Simulation summary

When a Ga<sub>Ge</sub><sup>0</sup> center in Ga<sub>3</sub>La<sub>3</sub>Ge [Imm2] (35-atom cell) is calculated with r2SCAN+SOC, the density of states within about 0.4 eV of the Fermi energy is 0.671 states/eV per atom.
We ran rVV10 on Ga<sub>3</sub>AlGeO<sub>8</sub> [Cm] and found that its calculated lowest direct bandgap is 2.646 eV.